First-principles data

trigonal AlPbO3 [P-31m] by GGA-PBEsol => volume 15.0 Å³ per atom
Na2TlNbO4 [I-42m] by SevenNet-l3i5 (machine-learned potential) => volume 17.7 Å³ per atom
orthorhombic NiPdSi2 [Pmc2_1] by GGA-PBEsol => volume 13.2 Å³ per atom
hexagonal Zr4AlN2 [P6_3/mmc] by r²SCAN => volume 16.4 Å³ per atom
tetragonal Mg3NbPd4 [P4/mmm] by r²SCAN => volume 15.7 Å³ per atom
orthorhombic Mg3NbN3 [Cmcm] by r²SCAN => volume 13.1 Å³ per atom
Sc2AuIn8 [P4/mmm] by r²SCAN => volume 23.1 Å³ per atom
rhombohedral BaCa2Cu2Ge2 [R-3m] by r²SCAN => volume 24.6 Å³ per atom